Computed values

1. C$_{10}$H$_8$CdN$_2$O$_4$S [P$\bar{4}$2$_1$m], holes: HSE06 + SOC thermoelectric power at 600 K and a carrier density of 1e+18 cm⁻³ 695 μV/K, thermoelectric power at 600 K and a carrier density of 1e+19 cm⁻³ 496 μV/K, thermoelectric power at 600 K and a carrier density of 1e+20 cm⁻³ 299 μV/K, thermoelectric power at 600 K and a carrier density of 1e+21 cm⁻³ 111 μV/K